K2Na3SiP3 in Pnma by r2SCAN+rVV10 shifted to the HSE06 gap -> index of refraction for a-polarized light (589 nm) 3.02, n (E ∥ b, λ = 589 nm) 2.23, n (E ∥ c, λ = 589 nm) 2.90
CuInS2(103)/CuAlS2(103) stack by HSE06 (remark: not checked against measurements) -> ΔEv (film relative to the substrate) 0.28 eV, ΔEc (film relative to the substrate) -1.65 eV